{"formula": "BaO3Ta", "sg": "#221", "xc": "WC", "unit-cell volume (Z = 1) [Å³]": 68.00}
{"formula": "NbNi9Sn2", "sg": "#123", "xc": "r2SCAN", "unit-cell volume [Å³]": 148.4, "number of formula units Z": 1}
{"formula": "BaO6PbZr2", "sg": "#123", "xc": "MACE-MPA-0 (machine-learned potential)", "unit-cell volume [Å³]": 151.7, "number of formula units Z": 1}
{"formula": "In2NOSc4Zr2", "sg": "#139", "xc": "LDA", "unit-cell volume (Z = 2) [Å³]": 335.1}
{"formula": "B2 ZrRu", "sg": "Pm-3m", "xc": "PET-OMAD-S (machine-learned potential)", "unit-cell volume [Å³]": 33.68, "number of atoms in the cell": 2}
{"formula": "(NO)(AsF6) (nitrosonium hexafluoroarsenate)", "sg": "#1", "xc": "r²SCAN+rVV10", "unit-cell volume [Å³]": 108.9, "number of atoms in the cell": 9}
{"formula": "P6TiY5", "sg": "#12", "xc": "r2SCAN", "unit-cell volume (Z = 2) [Å³]": 515.8}
{"formula": "Cd2Hg2Se5Zn", "sg": "#119", "xc": "r2SCAN", "unit-cell volume [Å³]": 556.2, "number of atoms in the cell": 20}
{"formula": "Ca2V2O7 (calcium pyrovanadate)", "sg": "#12", "xc": "LDA", "unit-cell volume (Z = 2) [Å³]": 310.4}
{"formula": "IrPt3", "sg": "#139", "xc": "PBEsol", "unit-cell volume (8 atoms) [Å³]": 118.2}
{"formula": "Cu3In3Pd2", "sg": "#189", "xc": "MACE-MPA-0 (machine-learned potential)", "remark": "doubtful: it relaxed to a cell whose proportions differ from the given one's by over 8%", "unit-cell volume (8 atoms) [Å³]": 139.4}
{"formula": "Au3Bi2H3La3Sb", "sg": "#146", "xc": "HSE06", "unit-cell volume (hexagonal axes, 36 atoms) [Å³]": 777.9, "volume per atom [Å³]": 21.61}
{"formula": "Ge2Mn2U", "sg": "#139", "xc": "r2SCAN", "remark": "doubtful", "unit-cell volume [Å³]": 185.1, "number of atoms in the cell": 10}
{"formula": "Na2BiFeO4", "sg": "P2/m", "xc": "r2SCAN", "unit-cell volume [Å³]": 101.8, "number of atoms in the cell": 8}
{"formula": "BaTiF6 (barium hexafluorotitanate)", "sg": "#166", "xc": "TM", "unit-cell volume (hexagonal axes, 24 atoms) [Å³]": 337.2}
{"formula": "AsCa4ClSe2", "sg": "#139", "xc": "PET-OMAD-S (machine-learned potential)", "unit-cell volume [Å³]": 403.1, "number of atoms in the cell": 16}
{"formula": "Ge2PtTaZr", "sg": "#8", "xc": "HSE06", "unit-cell volume [Å³]": 340.8, "number of atoms in the cell": 20}
{"formula": "Cu2TiW", "sg": "#99", "xc": "vdW-DF-cx", "unit-cell volume (Z = 1) [Å³]": 55.14}
{"formula": "RhPd", "sg": "P-6m2", "xc": "PET-OMat-S (machine-learned potential)", "unit-cell volume [Å³]": 29.40, "number of atoms in the cell": 2}
{"formula": "Cu2PbSn3", "sg": "#224", "xc": "r²SCAN+SOC", "unit-cell volume [Å³]": 274.0, "number of formula units Z": 2}
{"formula": "MgAu2F8", "sg": "C2/m", "xc": "rVV10", "unit-cell volume [Å³]": 309.8, "number of formula units Z": 2, "volume per atom [Å³]": 14.08}
{"formula": "P2RhW3", "sg": "#119", "xc": "r²SCAN+rVV10", "unit-cell volume (156 atoms) [Å³]": 2270}
{"formula": "AgCu4PdSn2", "sg": "#25", "xc": "PBEsol", "unit-cell volume [Å³]": 119.1, "number of formula units Z": 1}
{"formula": "Hg2S4SeZn3", "sg": "#160", "xc": "PBEsol", "unit-cell volume (hexagonal axes, 30 atoms) [Å³]": 667.5}